Calculated properties

Sr2CaCl6 [Immm] was studied in rev-vdW-DF2, where its theoretical direct gap Eg,dir equals 5.071 eV.

Within HSE03, a nanosheet of Sn3Hf2Se10 [C2/m] (2 ML) (remark: doubtful) is found to have a theoretical direct gap Eg,dir of 0.766 eV.

YbCsBr3 [Pm-3m] was studied in DD-PBE0 (remark: 4f levels left out), where its theoretical direct gap Eg,dir equals 7.076 eV.

InRbS2 [R-3m] was studied in HSE, where its theoretical direct gap Eg,dir equals 3.005 eV and its orientationally averaged effective hole mass (harmonic average) equals 0.675 m_0.